Calculated properties

Crystal & Space group & Method & Excess of occupied over unoccupied states in the immediate vicinity of EF [%] & DOS on the side of EF with fewer states [per eV per atom] \\
\hline
Ti3O & P6_3/mmc & r2SCAN & -4 & 0.74 \\